DFT results

the Mg-La-Pd compound MgLaPd₂ (space group R3̄m) was studied in PBEsol, where its unit-cell volume (hexagonal axes, Z = 3) equals 252.8 Å³ and its volume per atom equals 21.06 Å³. Within HSE06, Na₂HgSiTe₄ (space group I4̄2m) is found to have a volume of the conventional unit cell of 569.4 Å³, a number of formula units Z of 2 and a volume per atom of 35.59 Å³. Within r2SCAN+rVV10, half-Heusler HfPtSn is found to have a cell volume (12 atoms) of 252.4 Å³ and a volume per atom of 21.03 Å³. Within LDA, AuCu3-type YIn₃ (space group Pm3̄m) is found to have a conventional cell volume (Z = 1) of 92.02 Å³. Si₂C (space group I4̄2d) was studied in r²SCAN, where its conventional cell volume equals 338.2 Å³, its number of formula units Z equals 8 and its volume per atom equals 14.09 Å³. Cd₂HgMgS₄ (cadmium mercury magnesium sulfide) (space group Pmm2) was studied in HISS, where its unit cell volume equals 195.7 Å³, its number of atoms in the cell equals 8 and its volume per atom equals 24.46 Å³. SrGeO₃ (space group P1̄) was studied in r²SCAN, where its volume of the unit cell equals 455.4 Å³ and its number of atoms in the cell equals 30. Within HSE06, Al₂S₃ (aluminum sulfide) (space group I4₁md) is found to have a cell volume (20 atoms) of 483.2 Å³. YCu₃O₃ (yttrium copper oxide) (space group P4/nmm) was studied in r²SCAN, where its unit cell volume (14 atoms) equals 172.6 Å³. Within r²SCAN, WN2 (space group R-3m) is found to have a cell volume (hexagonal axes, 9 atoms) of 87.90 Å³. Within r2SCAN+rVV10, NdPdSb2 (space group P4/nmm) is found to have a volume of the conventional unit cell (Z = 2) of 196.7 Å³. Within MACE-MPA-0 (machine-learned potential), SrPd₂As₂ (strontium palladium arsenide) (space group I4/mmm) is found to have a unit cell volume of 203.4 Å³ and a number of atoms in the cell of 10. Within r²SCAN, CsNa₂Pb₂Cl₇ (cesium sodium lead chloride) (space group I4/mmm) is found to have a unit-cell volume of 744.2 Å³ and a number of formula units Z of 2. Sn2Si3Ge5 (space group I-4m2) was studied in WC, where its cell volume V equals 489.7 Å³, its number of formula units Z equals 2 and its volume per atom equals 24.49 Å³. Within LDA, the Sr-Pd compound SrPd₅ (space group P6/mmm) is found to have a unit cell volume (6 atoms) of 105.0 Å³. Al₂CS (space group P3m1) was studied in PBE+D3(BJ), where its cell volume (Z = 1) equals 61.59 Å³ and its volume per atom equals 15.40 Å³. the Au-Cu-In compound AuCuIn₄ (space group P4/mmm) was studied in r2SCAN+SOC, where its unit cell volume (6 atoms) equals 132.4 Å³ and its volume per atom equals 22.07 Å³. Li₂PdTe₂ (lithium palladium telluride) (space group P3̄m1) was studied in r2SCAN+rVV10, where its conventional cell volume equals 108.9 Å³, its number of atoms in the cell equals 5 and its volume per atom equals 21.78 Å³. the Zr-Sn compound Zr₂Sn (space group P6₃/mmc) was studied in r²SCAN, where its cell volume equals 132.5 Å³, its number of formula units Z equals 2 and its volume per atom equals 22.09 Å³. Ge₂N₂O (space group Cmc2₁) was studied in SevenNet-0 (machine-learned potential), where its volume of the conventional unit cell (Z = 4) equals 286.1 Å³. the Li-Au-Pb-Al compound LiAuPbAl (space group F4̄3m) was studied in PBE+D3(BJ), where its unit-cell volume (Z = 4) equals 318.6 Å³. Within r²SCAN, RbMnPdF₆ (rubidium manganese palladium fluoride) (space group I4̄m2) is found to have a volume of the conventional unit cell of 276.3 Å³, a number of formula units Z of 2 and a volume per atom of 15.35 Å³. Mg4AuTl (space group I422) was studied in PBEsol, where its volume of the conventional unit cell equals 264.1 Å³ and its number of formula units Z equals 2. Lu₂CuNbO₆ (lutetium copper niobium oxide) (space group Pnnm) was studied in r²SCAN, where its cell volume equals 258.0 Å³ and its number of atoms in the cell equals 20.